Calculations on Ba3Mg2 (space group P4/mmm, #123) with DFT-r2SCAN yield a bulk modulus B0 of 13 GPa. With DFT-r2SCAN, we obtain for TiIrAuCu (space group Pmmm) a volume of 14.5 A^3/atom. With r2SCAN+rVV10, we obtain for Nb2S2Se (space group P1, #1) a theoretical density of 5.71 g/cc, a signed distance to the hull of all other phases (positive above) of 58 meV per atom and a cohesion energy of 5.68 eV per atom. Calculations on Pd2SbSr (space group Pnma, #62) with DFT-r2SCAN yield a DOS at the Fermi level (SOC included) of 0.33 per eV per atom. With r2SCAN+U, we obtain for Cl4CrLi2 (space group C2/c, #15) a mean Li Bader volume of 3.7 Å^3, a mean Cr Bader volume of 11.8 Å^3 and a mean Cl Bader volume of 31.0 Å^3. With r2SCAN+DMFT at 600 K, we obtain for MnGe2Se4 (space group R-3m) a relative DMFT spectral weight of the magnetic ions at the poorer gap edge (taken as 0 for no gap or a gap set by a wide band) of 0.00 %. Calculations on InMgNi4 (space group F-43m, #216) with DFT-r2SCAN yield a volume of 13.1 A^3/atom. Calculations on RuW8 (space group I4/mmm, #139) with DFT-PBEsol yield a bulk modulus B0 of 321 GPa.